Simulation summary

formula	symmetry	method	result
MgBeSi2N4	P21	r²SCAN	magnetic moment 0.00 μ_B/atom
lithium bismuth oxide LiBiO2	Cc	r2SCAN+rVV10	calculated band gap 1.14 eV
IrBrCl2	C2/m	r2SCAN+rVV10	enthalpy of formation -0.64 eV/atom
potassium strontium bismuth oxide KSrBi2O6	I-42m	r2SCAN, from the optical spectrum	intraband plasma energy ħω_p 3.55 eV